| Crystal | Space group | Method | Remark | Result |
|---|---|---|---|---|
| Ba3Ca2Mo2O12Sr | No. 115 | DFT-r2SCAN | - | unit-cell volume 293.0 Å³; number of formula units Z 1 |
| C14H8N2O4 | Pc | r2SCAN+rVV10 | - | unit cell volume 552.7 Å³; number of formula units Z 2; volume per atom 9.870 Å³ |
| ringwoodite (dimagnesium silicate) | - | MACE-MPA-0 (machine-learned potential) | - | cell volume (Z = 8) 546.8 Å³ |
| ordered Hf0.5Ti0.5O2 | No. 31 | PET-MAD-S 1.6 (machine-learned potential) | - | conventional cell volume (12 atoms) 137.5 Å³; volume per atom 11.46 Å³ |
| Sn3GeTe3Se | R3m | DFT-PBE | - | conventional cell volume (hexagonal axes) 757.1 Å³; number of formula units Z 3 |
| Ag5Al intermetallic | No. 123 | DFT-HSE06 | - | unit cell volume 103.5 Å³; number of formula units Z 1; volume per atom 17.26 Å³ |
| SSe35W18 | No. 156 | r2SCAN+rVV10 | - | cell volume 1112 Å³; number of formula units Z 1 |
| barium lanthanum cobalt selenide BaLaCoSe4 | No. 107 | AM05 | - | volume of the conventional unit cell (Z = 2) 346.7 Å³ |
| C4SiTaV2 | No. 156 | DFT-HSE06 | - | unit cell volume (8 atoms) 92.78 Å³; volume per atom 11.60 Å³ |
| Ba3Ca3Mn2N8 | P212121 | DFT-r2SCAN | - | cell volume (64 atoms) 1066 Å³; volume per atom 16.65 Å³ |
| low-temperature orthorhombic sodium cyanide | No. 59 | DFT-PBEsol | - | unit-cell volume 94.21 Å³; number of formula units Z 2 |
| ZrO(NO3)2 | Pna21 | r2SCAN+rVV10 | - | unit cell volume 485.6 Å³; number of formula units Z 4 |
| Sr2CuNi2 intermetallic | No. 71 | DFT-PBEsol | - | unit-cell volume (Z = 2) 201.0 Å³ |
| AlSiCN | P3m1 | DFT-PBEsol | - | unit cell volume (4 atoms) 41.67 Å³; volume per atom 10.42 Å³ |
| nickel tantalate (NiTa2O6) | No. 150 | r2SCAN+U | - | conventional cell volume 295.9 Å³; number of formula units Z 3 |
| Bi3Sb2ScSe9 | No. 156 | MACE-MPA-0+D3(BJ) (machine-learned potential) | - | unit-cell volume 401.4 Å³; number of atoms in the cell 15 |
| MoB2 | P63/mmc | PET-OMat-S (machine-learned potential) | - | volume of the unit cell 110.4 Å³; number of formula units Z 4 |
| ordered Cd0.5Zn0.5Te | No. 156 | DFT-PBE | - | volume of the unit cell (4 atoms) 131.3 Å³ |
| titania (TiO2) | No. 227 | DFT (LDA) | - | cell volume V (24 atoms) 565.9 Å³; volume per atom 23.58 Å³ |
| rubidium thorium oxide Rb4Th3O8 | No. 166 | DFT-PBE | - | volume of the unit cell (hexagonal axes, Z = 3) 969.3 Å³ |
| Ba2NdN2 | R-3m | r2SCAN+rVV10 | - | unit-cell volume (hexagonal axes) 393.0 Å³; number of atoms in the cell 15; volume per atom 26.20 Å³ |
| rhombohedral lanthanum aluminum oxide | No. 167 | MACE-MPA-0+D3(BJ) (machine-learned potential) | - | volume of the conventional unit cell (hexagonal axes, Z = 6) 328.3 Å³ |
| CuGe2As3 | Imm2 | r2SCAN+SOC | - | unit cell volume (Z = 2) 264.1 Å³ |
| CdSb-type zinc monoarsenide | - | DFT-PBEsol | - | cell volume 304.0 Å³; number of formula units Z 8 |
| In4SbAs3 | Pm-3m | LAK | - | unit cell volume 206.1 Å³; number of formula units Z 1; volume per atom 25.76 Å³ |
| ordered BaSr3.5Ca0.5Mg | No. 107 | DFT-PBEsol | - | cell volume V 1122 Å³; number of atoms in the cell 24 |
| BC2CrV2 | No. 63 | DFT-PBE | - | unit cell volume 211.4 Å³; number of atoms in the cell 24 |
| ordered In0.5Ga0.5N | No. 156 | PET-OMat-S (machine-learned potential) | - | volume of the unit cell (8 atoms) 111.2 Å³ |
| ScCu4Cd intermetallic | No. 216 | PET-OMAD-S (machine-learned potential) | - | volume of the unit cell 335.4 Å³; number of formula units Z 4 |
| europium cadmium sulfide Eu4CdS5 | No. 87 | DFT-PBE | - | unit cell volume (Z = 2) 501.6 Å³; volume per atom 25.08 Å³ |
| Ba2CrNbO6 | Fm-3m | MACE-MPA-0 (machine-learned potential) | not the ground state | volume of the unit cell (Z = 4) 546.4 Å³; volume per atom 13.66 Å³ |
| zinc-blende GaP | F-43m | LAK | - | cell volume 168.0 Å³; number of atoms in the cell 8 |